La2YP2 [P4/mbm] / r2SCAN+rVV10 / permittivity at 633 nm (ε1): 8.3 / permittivity at 633 nm (ε2): 6.2
As1 La4 Se3 [Pm-3m, No. 221] / r2SCAN+rVV10 / permittivity at 633 nm (ε1): 2.3 / permittivity at 633 nm (ε2): 2.4
Cu1 Sr2 Zn3 [Fmmm, No. 69] / r2SCAN / permittivity at 633 nm (ε1): -13 / permittivity at 633 nm (ε2): 7.3
Ge1 Ho1 Ni1 [Pnma, No. 62] / r2SCAN / permittivity at 633 nm (ε1): 2.6 / permittivity at 633 nm (ε2): 16
C1 N1 Ti2 [P4/mmm, No. 123] / r2SCAN / permittivity at 633 nm (ε1): 2.4 / permittivity at 633 nm (ε2): 6.9
Nb6 Os1 Pt1 [Pm-3, No. 200] / r2SCAN / permittivity at 633 nm (ε1): -8.2 / permittivity at 633 nm (ε2): 39
Mg2 Sc1 Zn3 [P4/mmm, No. 123] / r2SCAN / permittivity at 633 nm (ε1): -9.2 / permittivity at 633 nm (ε2): 18
Mg5NiPd2In2 [P4/mbm] / r2SCAN / permittivity at 633 nm (ε1): -20 / permittivity at 633 nm (ε2): 18
Ge1 Ni6 Zr2 [P-3m1, No. 164] / r2SCAN / permittivity at 633 nm (ε1): -3.8 / permittivity at 633 nm (ε2): 27
Ca3 Cu2 In9 [Immm, No. 71] / r2SCAN / permittivity at 633 nm (ε1): -3.6 / permittivity at 633 nm (ε2): 26
Ni5 Pd1 Sc6 [Cmmm, No. 65] / r2SCAN / permittivity at 633 nm (ε1): -1.4 / permittivity at 633 nm (ε2): 6.9
Ga3 In2 Sr3 [Cmcm, No. 63] / r2SCAN / permittivity at 633 nm (ε1): 3.5 / permittivity at 633 nm (ε2): 26
Lu1 Ni2 Si2 [I4/mmm, No. 139] / r2SCAN / permittivity at 633 nm (ε1): -2.5 / permittivity at 633 nm (ε2): 10
C1 In2 N1 Y4 [P-3m1, No. 164] / r2SCAN / permittivity at 633 nm (ε1): 1.7 / permittivity at 633 nm (ε2): 10
La1 Pt3 Zn2 [P6/mmm, No. 191] / r2SCAN / permittivity at 633 nm (ε1): -2.3 / permittivity at 633 nm (ε2): 18
La6AgSe5 [C2/m] / r2SCAN+rVV10 / permittivity at 633 nm (ε1): -2.5 / permittivity at 633 nm (ε2): 3.3
ordered HfGa0.5Al0.5 [P21/m, No. 11] / r2SCAN / permittivity at 633 nm (ε1): 3.8 / permittivity at 633 nm (ε2): 15
Pd4 Rh2 W1 [C2/m, No. 12] / r2SCAN / permittivity at 633 nm (ε1): -8.1 / permittivity at 633 nm (ε2): 37
Hf3Co2Cu [Cmmm] / r2SCAN / permittivity at 633 nm (ε1): 3.8 / permittivity at 633 nm (ε2): 16
Mg4 Pd5 Sn4 [R3m, No. 160] / r2SCAN / permittivity at 633 nm (ε1): -11 / permittivity at 633 nm (ε2): 3.9
In5 Ir1 Sc1 [P4/mmm, No. 123] / r2SCAN / permittivity at 633 nm (ε1): -1.0 / permittivity at 633 nm (ε2): 25
Al1 Ca2 Y1 [P4mm, No. 99] / r2SCAN / permittivity at 633 nm (ε1): -9.2 / permittivity at 633 nm (ε2): 12
Sr2Ca3Ag2 [C2/m] / r2SCAN / permittivity at 633 nm (ε1): -9.8 / permittivity at 633 nm (ε2): 5.9
Au2 Hf1 Zn3 [P6/mmm, No. 191] / r2SCAN / permittivity at 633 nm (ε1): -3.0 / permittivity at 633 nm (ε2): 16
WP2 [Cmc21] / r2SCAN / permittivity at 633 nm (ε1): 19 / permittivity at 633 nm (ε2): 15
Co1 Ir1 Mg1 [Imma, No. 74] / r2SCAN / permittivity at 633 nm (ε1): -4.6 / permittivity at 633 nm (ε2): 26
Pt9ZnIn2 [P4/mmm] / r2SCAN / permittivity at 633 nm (ε1): 3.7 / permittivity at 633 nm (ε2): 41
B1 C1 Hf4 S2 [P2/m, No. 10] / r2SCAN / permittivity at 633 nm (ε1): 5.6 / permittivity at 633 nm (ε2): 4.6
Hf4 Rh1 Ru3 [Pmmm, No. 47] / r2SCAN / permittivity at 633 nm (ε1): 3.3 / permittivity at 633 nm (ε2): 18
Hf2 Sb3 Sc3 [P63/mcm, No. 193] / r2SCAN / permittivity at 633 nm (ε1): 2.4 / permittivity at 633 nm (ε2): 12
Ga1 La1 Ru1 [Pnma, No. 62] / r2SCAN / permittivity at 633 nm (ε1): -3.7 / permittivity at 633 nm (ε2): 25
Al1 Ir4 Ta3 [P4/mmm, No. 123] / r2SCAN / permittivity at 633 nm (ε1): 13 / permittivity at 633 nm (ε2): 15